Computed values

Calculations on rutile magnesium fluoride with r2SCAN yield a cell volume V of 65.10 Å³ and a number of atoms in the cell of 6. With r2SCAN, we obtain for nickel digermanide [Pnnm] a cell volume V (Z = 2) of 91.92 Å³ and a volume per atom of 15.32 Å³. Calculations on Cd₄Ir [Im-3m] with r2SCAN yield a cell volume V (10 atoms) of 240.6 Å³. With r2SCAN, at 300 K with vibrations, we obtain for hcp gadolinium metal a cell volume V of 68.42 Å³ and a number of atoms in the cell of 2. Calculations on Cu₂Se₂Tl [I4/mmm] with BLYP yield a cell volume V of 247.2 Å³ and a number of formula units Z of 2. Calculations on Ga₂ScSrZn₂ [P-3m1] with SevenNet-l3i5 (machine-learned potential) yield a cell volume V (6 atoms) of 128.4 Å³. With r2SCAN, we obtain for A15 Nb₃Sb a cell volume V of 147.3 Å³ and a number of atoms in the cell of 8. Calculations on AuNi₂Si [P4/mmm] with SCAN yield a cell volume V of 48.43 Å³ and a number of formula units Z of 1.